DFT results

formula, space group, functional, remark, result
InAu2Pt, I-4m2, r2SCAN, -, "electronic density of states near the Fermi level (within about 0.2 eV) 0.312 states/eV per atom; average vF 9.529 10⁵ m/s; isotropically averaged Drude plasma energy 6.886 eV; in-plane Drude plasma frequency 6.060 eV; ħω_p,c 8.295 eV; direction-averaged ρλ 11.25 10⁻¹⁶ Ω m²"
bilayer with HfS2 on top of GaS, -, r²SCAN+rVV10 with HSE06 band edges, this method failed a lab check: barrier for holes, band offset VBM(bottom layer) − VBM(top layer) 0.049 eV